{"formula": "Cu9SbAs2S12", "sg": "I-42m", "case": "electrons", "xc": "HSE06 + spin-orbit coupling", "thermopower at 600 K for a doping level of 1e+18 cm⁻³ [uV/K]": -495, "thermopower at 600 K for a doping level of 1e+19 cm⁻³ [uV/K]": -355, "thermopower at 600 K for a doping level of 1e+20 cm⁻³ [uV/K]": -177, "thermopower at 600 K for a doping level of 1e+21 cm⁻³ [uV/K]": -63}
{"formula": "MgCN2", "sg": "P63/mmc", "case": "electrons", "xc": "r2SCAN + spin-orbit coupling", "thermopower at 600 K for a doping level of 1e+18 cm⁻³ [uV/K]": -671, "thermopower at 600 K for a doping level of 1e+19 cm⁻³ [uV/K]": -474, "thermopower at 600 K for a doping level of 1e+20 cm⁻³ [uV/K]": -279, "thermopower at 600 K for a doping level of 1e+21 cm⁻³ [uV/K]": -115}
{"formula": "YP3O9", "sg": "Cc", "case": "holes", "xc": "HSE06 + spin-orbit coupling", "remark": "The holes are so heavy that they may hop rather than move in bands, which the calculation assumes", "thermopower at 600 K for a doping level of 1e+18 cm⁻³ [uV/K]": 782, "thermopower at 600 K for a doping level of 1e+19 cm⁻³ [uV/K]": 584, "thermopower at 600 K for a doping level of 1e+20 cm⁻³ [uV/K]": 385, "thermopower at 600 K for a doping level of 1e+21 cm⁻³ [uV/K]": 184}
{"formula": "NdSF", "sg": "P4/nmm", "case": "holes", "xc": "r2SCAN + spin-orbit coupling", "thermopower at 600 K for a doping level of 1e+18 cm⁻³ [uV/K]": 646, "thermopower at 600 K for a doping level of 1e+19 cm⁻³ [uV/K]": 450, "thermopower at 600 K for a doping level of 1e+20 cm⁻³ [uV/K]": 263, "thermopower at 600 K for a doping level of 1e+21 cm⁻³ [uV/K]": 126}
{"formula": "ordered Hf0.5Zr0.5O2", "sg": "P-4m2", "case": "holes", "xc": "HSE06 + spin-orbit coupling", "thermopower at 600 K for a doping level of 1e+18 cm⁻³ [uV/K]": 860, "thermopower at 600 K for a doping level of 1e+19 cm⁻³ [uV/K]": 662, "thermopower at 600 K for a doping level of 1e+20 cm⁻³ [uV/K]": 464, "thermopower at 600 K for a doping level of 1e+21 cm⁻³ [uV/K]": 270}
{"formula": "CsHoS2", "sg": "R-3m", "case": "electrons", "xc": "r2SCAN + spin-orbit coupling", "thermopower at 600 K for a doping level of 1e+18 cm⁻³ [uV/K]": -602, "thermopower at 600 K for a doping level of 1e+19 cm⁻³ [uV/K]": -404, "thermopower at 600 K for a doping level of 1e+20 cm⁻³ [uV/K]": -214, "thermopower at 600 K for a doping level of 1e+21 cm⁻³ [uV/K]": -70}
{"formula": "ScVO4", "sg": "Cmcm", "case": "electrons", "xc": "r2SCAN + spin-orbit coupling", "thermopower at 600 K for a doping level of 1e+18 cm⁻³ [uV/K]": -633, "thermopower at 600 K for a doping level of 1e+19 cm⁻³ [uV/K]": -436, "thermopower at 600 K for a doping level of 1e+20 cm⁻³ [uV/K]": -246, "thermopower at 600 K for a doping level of 1e+21 cm⁻³ [uV/K]": -106}
{"formula": "YbMg2Sb2", "sg": "P-3m1", "case": "electrons", "xc": "HSE06 + spin-orbit coupling", "thermopower at 600 K for a doping level of 1e+18 cm⁻³ [uV/K]": -561, "thermopower at 600 K for a doping level of 1e+19 cm⁻³ [uV/K]": -367, "thermopower at 600 K for a doping level of 1e+20 cm⁻³ [uV/K]": -183, "thermopower at 600 K for a doping level of 1e+21 cm⁻³ [uV/K]": -58}
{"formula": "columbite-type MgV2O6", "sg": "Pbcn", "case": "electrons", "xc": "HSE06 + spin-orbit coupling", "thermopower at 600 K for a doping level of 1e+18 cm⁻³ [uV/K]": -802, "thermopower at 600 K for a doping level of 1e+19 cm⁻³ [uV/K]": -603, "thermopower at 600 K for a doping level of 1e+20 cm⁻³ [uV/K]": -406, "thermopower at 600 K for a doping level of 1e+21 cm⁻³ [uV/K]": -212}
{"formula": "Mg2(BO3)F", "sg": "Pnma", "case": "electrons", "xc": "HSE06 + spin-orbit coupling", "thermopower at 600 K for a doping level of 1e+18 cm⁻³ [uV/K]": -487, "thermopower at 600 K for a doping level of 1e+19 cm⁻³ [uV/K]": -292, "thermopower at 600 K for a doping level of 1e+20 cm⁻³ [uV/K]": -120}
{"formula": "IrBiAs", "sg": "P2_1/c", "case": "electrons", "xc": "HSE06 + spin-orbit coupling", "thermopower at 600 K for a doping level of 1e+18 cm⁻³ [uV/K]": -55, "thermopower at 600 K for a doping level of 1e+19 cm⁻³ [uV/K]": -291, "thermopower at 600 K for a doping level of 1e+20 cm⁻³ [uV/K]": -144, "thermopower at 600 K for a doping level of 1e+21 cm⁻³ [uV/K]": -68}
{"formula": "Cs6OCl4", "sg": "R-3c", "case": "holes", "xc": "HSE06 + spin-orbit coupling", "remark": "The holes are so heavy that they may hop rather than move in bands, which the calculation assumes", "thermopower at 600 K for a doping level of 1e+18 cm⁻³ [uV/K]": 817, "thermopower at 600 K for a doping level of 1e+19 cm⁻³ [uV/K]": 618, "thermopower at 600 K for a doping level of 1e+20 cm⁻³ [uV/K]": 419, "thermopower at 600 K for a doping level of 1e+21 cm⁻³ [uV/K]": 216}
{"formula": "KSr4(BO3)3", "sg": "Ama2", "case": "electrons", "xc": "HSE06 + spin-orbit coupling", "thermopower at 600 K for a doping level of 1e+18 cm⁻³ [uV/K]": -495, "thermopower at 600 K for a doping level of 1e+19 cm⁻³ [uV/K]": -299, "thermopower at 600 K for a doping level of 1e+20 cm⁻³ [uV/K]": -125}
{"formula": "TlHg5Cl11", "sg": "C2/m", "case": "holes", "xc": "HSE06 + spin-orbit coupling", "thermopower at 600 K for a doping level of 1e+18 cm⁻³ [uV/K]": 670, "thermopower at 600 K for a doping level of 1e+19 cm⁻³ [uV/K]": 472, "thermopower at 600 K for a doping level of 1e+20 cm⁻³ [uV/K]": 271}
{"formula": "CuSc5S8", "sg": "F-43m", "case": "holes", "xc": "HSE06 + spin-orbit coupling", "thermopower at 600 K for a doping level of 1e+18 cm⁻³ [uV/K]": 745, "thermopower at 600 K for a doping level of 1e+19 cm⁻³ [uV/K]": 546, "thermopower at 600 K for a doping level of 1e+20 cm⁻³ [uV/K]": 349, "thermopower at 600 K for a doping level of 1e+21 cm⁻³ [uV/K]": 157}
{"formula": "Bi3NbO7", "sg": "P-1", "case": "holes", "xc": "HSE06 + spin-orbit coupling", "thermopower at 600 K for a doping level of 1e+18 cm⁻³ [uV/K]": 690, "thermopower at 600 K for a doping level of 1e+19 cm⁻³ [uV/K]": 492, "thermopower at 600 K for a doping level of 1e+20 cm⁻³ [uV/K]": 296, "thermopower at 600 K for a doping level of 1e+21 cm⁻³ [uV/K]": 112}
{"formula": "SrCaZnSbP", "sg": "Cmc2_1", "case": "holes", "xc": "HSE06 + spin-orbit coupling", "thermopower at 600 K for a doping level of 1e+18 cm⁻³ [uV/K]": 428, "thermopower at 600 K for a doping level of 1e+19 cm⁻³ [uV/K]": 241, "thermopower at 600 K for a doping level of 1e+20 cm⁻³ [uV/K]": 91}
{"formula": "ordered Cd0.25Zn0.75O", "sg": "P3m1", "case": "electrons", "xc": "r2SCAN + spin-orbit coupling", "remark": "The undoped crystal's own electrons and holes change the coefficient by 10 μV/K or more up to 10¹⁸ per cm³ at 900 K, and the second set's often at heavier doping and lower temperature too. Those values hang on the gap, and on giving electrons and holes the same relaxation time. r2SCAN usually makes a gap too narrow. HSE06 gives these bands a gap of 1.70 eV", "thermopower at 600 K for a doping level of 1e+18 cm⁻³ [uV/K]": -346, "thermopower at 600 K for a doping level of 1e+19 cm⁻³ [uV/K]": -170, "thermopower at 600 K for a doping level of 1e+20 cm⁻³ [uV/K]": -59}
{"formula": "Pb4Zr3TiO12", "sg": "Pm", "case": "holes", "xc": "r2SCAN + spin-orbit coupling", "thermopower at 600 K for a doping level of 1e+18 cm⁻³ [uV/K]": 640, "thermopower at 600 K for a doping level of 1e+19 cm⁻³ [uV/K]": 442, "thermopower at 600 K for a doping level of 1e+20 cm⁻³ [uV/K]": 250, "thermopower at 600 K for a doping level of 1e+21 cm⁻³ [uV/K]": 98}
{"formula": "KC6O3NH2Cl2", "sg": "P-1", "case": "holes", "xc": "HSE06 + spin-orbit coupling", "thermopower at 600 K for a doping level of 1e+18 cm⁻³ [uV/K]": 690, "thermopower at 600 K for a doping level of 1e+19 cm⁻³ [uV/K]": 491, "thermopower at 600 K for a doping level of 1e+20 cm⁻³ [uV/K]": 293, "thermopower at 600 K for a doping level of 1e+21 cm⁻³ [uV/K]": 100}
{"formula": "hexagonal GeSb4Te7", "case": "holes", "xc": "r2SCAN + spin-orbit coupling", "remark": "The undoped crystal's own electrons and holes change the coefficient by 10 μV/K or more up to 10¹⁸ per cm³ at 300 K, up to 10¹⁹ at 600 K and up to 10²⁰ at 900 K, and the second set's often at heavier doping and lower temperature too. Those values hang on the gap, and on giving electrons and holes the same relaxation time. r2SCAN usually makes a gap too narrow. HSE06 gives these bands a gap of 0.10 eV", "thermopower at 600 K for a doping level of 1e+19 cm⁻³ [uV/K]": 185, "thermopower at 600 K for a doping level of 1e+20 cm⁻³ [uV/K]": 165}
{"formula": "Cu3Au-type TiPt3", "case": "holes", "xc": "HSE06 + spin-orbit coupling", "thermopower at 600 K for a doping level of 1e+18 cm⁻³ [uV/K]": -32, "thermopower at 600 K for a doping level of 1e+19 cm⁻³ [uV/K]": -32, "thermopower at 600 K for a doping level of 1e+20 cm⁻³ [uV/K]": -30, "thermopower at 600 K for a doping level of 1e+21 cm⁻³ [uV/K]": 5}
{"formula": "GeNb2O6", "sg": "Cc", "case": "holes", "xc": "r2SCAN + spin-orbit coupling", "thermopower at 600 K for a doping level of 1e+18 cm⁻³ [uV/K]": 702, "thermopower at 600 K for a doping level of 1e+19 cm⁻³ [uV/K]": 504, "thermopower at 600 K for a doping level of 1e+20 cm⁻³ [uV/K]": 307, "thermopower at 600 K for a doping level of 1e+21 cm⁻³ [uV/K]": 121}
{"formula": "SrAl2Si2O8", "sg": "P-3c1", "case": "electrons", "xc": "HSE06 + spin-orbit coupling", "thermopower at 600 K for a doping level of 1e+18 cm⁻³ [uV/K]": -489, "thermopower at 600 K for a doping level of 1e+19 cm⁻³ [uV/K]": -294}